Ca13Au7 in R-3, rhombohedral
functional: DFT (r2SCAN)
energy of formation: -0.55 eV per atom

Ti5Rh3 in P4/mmm, tetragonal
functional: DFT (r2SCAN)
energy of formation: -0.69 eV per atom

K3Ag2Br7 in I4/mmm, tetragonal
functional: r²SCAN+rVV10
energy of formation: -1.16 eV per atom

BaCaSe2 in P63/mmc, hexagonal
functional: SCAN
energy of formation: -2.26 eV per atom

Cr4AuGaC2 in P-6m2, hexagonal
functional: DFT (r2SCAN)
energy of formation: -0.04 eV per atom

Ga5As2Sb3 in I-4m2
functional: PET-MAD-S 1.6 (machine-learned potential)
energy of formation: -0.30 eV per atom

KBiSe2 in R3m, rhombohedral
functional: r²SCAN+D3(BJ)-ATM
remark: doubtful: it includes the strain energy of another functional's geometry
energy of formation: -0.92 eV per atom

HgPdBr4 in P21/c, monoclinic
functional: r²SCAN+rVV10
energy of formation: -0.45 eV per atom